Calculated properties

Crystal	Space group	Theory	Average atomic basin volume of gallium from Bader analysis [Å3]	Average atomic basin volume of tin from Bader analysis [Å3]	Average atomic basin volume of selenium from Bader analysis [Å3]
GaSnSe$_3$	Cmc2$_1$, No. 36	r2SCAN+rVV10	15.1	19.6	32.5